{"formula": "Ga2Al3BAs6", "sg": "Cm", "xc": "DFT-PBEsol", "mean atomic volume [Å3/atom]": 21.3}